Cs2MgMnCl6 (Fm-3m, No. 225) | r2SCAN+U+rVV10 | E_above_hull 11 meV per atom | density 3.56 g cm⁻³
MgTiIrGa (F-43m, No. 216) | DFT-r2SCAN | number of 3d electrons per titanium atom in filled states 3.0 | titanium 3d band centre (filled states only, Fermi level at zero) -2.10 eV | number of 5d electrons per iridium atom in filled states 8.2 | iridium 5d band centre (filled states only, Fermi level at zero) -3.07 eV | number of 4s electrons per gallium atom in filled states 1.3 | gallium 4s band centre (filled states only, Fermi level at zero) -7.35 eV
Sr4V3O10 (Immm) | r2SCAN+U (remark: has imaginary modes; may be too low, without LO-TO splitting) | largest phonon frequency in the Brillouin zone 659 cm^-1
trigonal CaZn2As2(10-11) covered by orthorhombic Cu2MgSiSe4(010) | r2SCAN+rVV10 with HSE06 band edges | valence band offset Ev(film) − Ev(substrate) -1.31 eV | conduction band offset Ec(film) − Ec(substrate) -0.41 eV
Ti4CoCu3 (I4mm, No. 107), -0.8% biaxial strain in the (001) plane | SevenNet-l3i5 (machine-learned potential) | strain energy per atom 0.846 meV per atom | half-trace of the in-plane stress tensor (compression negative) -1.168 GPa
ReTc3 (Pm-3n, No. 223) | DFT-PBEsol | incompressibility 337 GPa
Al2BiAs (I-42d) | r2SCAN+rVV10 | Bi quadrupolar coupling constant CQ (absolute value) 26.6 MHz | max. NQR freq. (Bi) 4.44 MHz | main component Vzz of the EFG tensor at As 1.33 ×10²¹ V/m² | asymmetry parameter η of the As EFG tensor 0.00 | As quadrupolar coupling constant CQ (absolute value) 10.0 MHz | max. NQR freq. (As) 5.00 MHz
LaGaSe2 (P21, No. 4), at 1 GPa | DFT-r2SCAN | volume 25 Å³/atom
manganese metatitanate (Cmcm, No. 63) | r2SCAN+U | magnetization M 0.0 μB per atom
MnOF2 (C2/m, No. 12) | r2SCAN+U+rVV10 | mean Bader charge on manganese atoms 1.65 e | mean Bader charge on oxygen atoms 0.00 e | mean Bader charge on fluorine atoms -0.82 e
triclinic tungstia (P-1, No. 2), at 300 K | DFT-r2SCAN | lattice contribution to the thermal conductivity 6.9 W/m-K | kL (no isotope scattering) 6.9 W/m-K | polycrystalline lattice thermal conductivity (100 nm grain size) 5.8 W/m-K | thermal diffusivity α (lattice only) 3.1 mm²/s | CV per unit volume 2.25 MJ/(m³ K) | heat-capacity-weighted anharmonic linewidth-to-frequency ratio in percent 1.8
Ga3As2Sb(110) surface (Cmc21, No. 36), 8.1 Å film | DFT (LDA) | surface EA 3.9 eV